According to PBE, In4AlGaP3As3 (space group Cm) has a mean distance from Ga to its 4 nearest neighbours of 2.501 Å and a mean distance from Al to its 4 nearest neighbours of 2.474 Å.